At the r2SCAN level, Sc6Hf4C8Bi (P2/m, no. 10) shows a cell volume V of 294.3 Å³ and a number of atoms in the cell of 19.

At the PBEsol level, KYO2 (P6_3/mmc, no. 194) shows a unit cell volume (Z = 2) of 125.4 Å³.